Simulation summary

crystal  space group  system  theory  result
Zn₃GaRhO₆  R3m  conduction electrons  HSE06 with spin–orbit coupling  Seebeck coefficient at 300 K (doping 1e+18 per cm³) -358 μV/K; Seebeck coefficient at 300 K (doping 1e+19 per cm³) -172 μV/K; Seebeck coefficient at 300 K (doping 1e+20 per cm³) -50 μV/K
TaN(101̄0) [P6̄m2]/PtF₄(100) interface  -  -  r²SCAN+rVV10  shortest distance across 2.13 Å; interface dipole -3.98 eV